Pd1 Si1 Sr1 (space group P213) by HSE06 -> calculated band gap 0.00 eV